Simulation summary

## Pd5Zn intermetallic [No. 189]
DFT-PBEsol results
unit cell volume (Z = 1): 86.23 Å³
volume per atom: 14.37 Å³

## indium gallium aluminum phosphide (InGaAl2P4) [No. 156]
PET-MAD-S 1.6 (machine-learned potential) results
unit cell volume: 173.8 Å³
number of atoms in the cell: 8

## yttrium iridium chloride (Y4IrCl5) [No. 12]
r2SCAN+rVV10 results
unit cell volume (Z = 2): 543.2 Å³

## Ga3P2As [No. 119]
MACE-MPA-0 (machine-learned potential) results
unit cell volume (Z = 2): 261.2 Å³

## thortveitite-type scandium pyrogermanate
rigid-ion Morse (force field) results
unit cell volume: 276.9 Å³
number of atoms in the cell: 22

## In3Ga2AsSb4 [R3m]
DFT-PBEsol results
unit cell volume (hexagonal axes): 926.2 Å³
number of atoms in the cell: 30

## PtCu15 intermetallic [No. 187]
EAM (force field) results
unit cell volume (16 atoms): 190.4 Å³
volume per atom: 11.90 Å³

## NbPt3 [Pmmn]
DFT (r2SCAN) results
unit cell volume (Z = 2): 125.1 Å³

## niobium tungsten silicide (Nb2WSi2) [No. 127]
MACE-MPA-0 (machine-learned potential) results
unit cell volume: 151.6 Å³
number of formula units Z: 2

## AgAl5 intermetallic [No. 12]
hybrid DFT (HSE06) results
unit cell volume (12 atoms): 199.3 Å³

## RuCuAl4 intermetallic [No. 123]
DFT-PBEsol results
unit cell volume: 98.17 Å³
number of atoms in the cell: 6

## Ti6AlSn intermetallic [No. 123]
DFT (r2SCAN) results
unit cell volume: 137.5 Å³
number of atoms in the cell: 8

## HfZr2CN2 [Immm]
SevenNet-l3i5 (machine-learned potential) results
unit cell volume: 148.8 Å³
number of formula units Z: 2
volume per atom: 12.40 Å³

## Sr2AuCu intermetallic [No. 160]
vdW-DF3-opt1 results
unit cell volume (hexagonal axes): 382.9 Å³
number of formula units Z: 3

## N-Nb2O5 [C2/m]
DFT (r2SCAN) results
unit cell volume (Z = 16): 1584 Å³
volume per atom: 14.14 Å³

## lanthanum cobalt germanide (LaCo2Ge2) [No. 139]
DFT-PBEsol results
unit cell volume (10 atoms): 165.4 Å³

## Li2RhGa intermetallic [No. 216]
DFT-PBEsol results
unit cell volume (16 atoms): 206.4 Å³

## Ru4Pd4Ni [I4/mmm]
DFT-PBEsol results
unit cell volume: 245.7 Å³
number of atoms in the cell: 18

## ZnSiAsP [No. 24]
r2SCAN+rVV10 results
unit cell volume: 319.4 Å³
number of formula units Z: 4

## Mg2PtPd intermetallic [No. 123]
MS1 results
unit cell volume (Z = 1): 61.68 Å³

## yttrium nickel carbide (YNiC2) [No. 38]
DFT (r2SCAN) results
unit cell volume: 97.01 Å³
number of formula units Z: 2
volume per atom: 12.13 Å³

## NbV5 intermetallic [No. 164]
DFT-PBEsol results
unit cell volume (Z = 1): 82.45 Å³
volume per atom: 13.74 Å³

## tetragonal thallium indium ditelluride
DFT (LDA) results
unit cell volume (16 atoms): 483.8 Å³
volume per atom: 30.24 Å³

## InAu2GeTe4 [No. 82]
r2SCAN+rVV10 results
unit cell volume: 515.8 Å³
number of atoms in the cell: 16